DFT-PBEsol gives SrTaNO2 [P4mm] a C13 of 107.3 GPa, a C33 of 150.6 GPa, a C44 of 89.82 GPa, a Poisson's ratio (Hill) of 0.259, a speed of sound (longitudinal, polycrystalline) of 5.890 km s⁻¹ and a transverse acoustic velocity v<sub>T</sub> in polycrystalline form of 3.359 km s⁻¹.
DFT-PBEsol predicts that Ag2MnPbTe4 [I-42m] has a C13 of 40.02 GPa, a C33 of 48.18 GPa, a C44 of 8.67 GPa, a maximum site-projected spin moment of 3.598 μB, a Poisson's ratio (Hill) of 0.431 and a speed of sound (longitudinal, polycrystalline) of 2.842 km s⁻¹.
DFT-PBEsol gives RhCo<sub>3</sub>Zn<sub>4</sub> [P4/mmm] a C13 of 168.6 GPa, a C33 of 217.5 GPa, a C44 of 133.1 GPa, a maximum site-projected spin moment of 1.006 μB, a Poisson's ratio (Hill) of 0.334 and a speed of sound (longitudinal, polycrystalline) of 5.394 km s⁻¹.
rVV10 gives HfReS<sub>2</sub>Se<sub>2</sub> [P-3m1] a C13 of 17.15 GPa, a C33 of 48.32 GPa, a C44 of 15.27 GPa, a maximum site-projected spin moment of 0.681 μB and a Poisson's ratio (Hill) of 0.296.
DFT-r2SCAN predicts that SrFeSn<sub>2</sub>Ge [I4mm] has a C13 of 37.15 GPa, a C33 of 89.96 GPa, a C44 of 19.64 GPa, a maximum site-projected spin moment of 2.274 μB, a Poisson's ratio (Hill) of 0.311 and a speed of sound (longitudinal, polycrystalline) of 3.684 km s⁻¹.
DFT-HSE06 predicts that CaMgAu<sub>2</sub> [P4/mmm] has a C13 of 47.51 GPa, a C33 of 109.7 GPa, a C44 of 30.05 GPa, a Poisson's ratio (Hill) of 0.323, a speed of sound (longitudinal, polycrystalline) of 3.264 km s⁻¹ and a transverse acoustic velocity v<sub>T</sub> in polycrystalline form of 1.670 km s⁻¹.
rVV10 predicts that CdAt<sub>2</sub> [R-3m] has a C13 of 12.43 GPa, a C33 of 27.20 GPa, a C44 of 5.79 GPa and a Poisson's ratio (Hill) of 0.322.
DFT-PBEsol predicts that InAl3As2Sb2 [R3m] has a C13 of 31.64 GPa, a C33 of 111.4 GPa, a C44 of 26.27 GPa, a Poisson's ratio (Hill) of 0.277, a hardness (Vickers, empirical estimate) of 4.543 GPa and a speed of sound (longitudinal, polycrystalline) of 4.664 km s⁻¹.
DFT (LDA) predicts that AgInSnTe<sub>4</sub> [I-4] has a C13 of 25.96 GPa, a C33 of 47.07 GPa, a C44 of 22.44 GPa, a Poisson's ratio (Hill) of 0.282, a speed of sound (longitudinal, polycrystalline) of 2.989 km s⁻¹ and a transverse acoustic velocity v<sub>T</sub> in polycrystalline form of 1.646 km s⁻¹.
DFT (LDA) gives Ba<sub>2</sub>PdSe [R-3m] a C13 of 33.69 GPa, a C33 of 58.94 GPa, a C44 of 26.58 GPa, a Poisson's ratio (Hill) of 0.316, a speed of sound (longitudinal, polycrystalline) of 3.316 km s⁻¹ and a transverse acoustic velocity v<sub>T</sub> in polycrystalline form of 1.719 km s⁻¹.
DFT (LDA) predicts that CaInSe<sub>2</sub> [P4/mmm] has a C13 of 36.86 GPa, a C33 of 103.5 GPa, a C44 of 14.38 GPa, a Poisson's ratio (Hill) of 0.324, a speed of sound (longitudinal, polycrystalline) of 4.157 km s⁻¹ and a transverse acoustic velocity v<sub>T</sub> in polycrystalline form of 2.122 km s⁻¹.
DFT-PBEsol predicts that Ni3O8 [R-3] (remark: not the ground state) has a C13 of 108.5 GPa, a C33 of 236.9 GPa, a C44 of 85.59 GPa, a maximum site-projected spin moment of 0.954 μB, a Poisson's ratio (Hill) of 0.294 and a speed of sound (longitudinal, polycrystalline) of 7.018 km s⁻¹.